{"compound": "Ti2OTe2", "space_group": "I4/mmm", "method": "r2SCAN", "volume of the unit cell [Å³]": 235.0, "number of atoms in the cell": 10}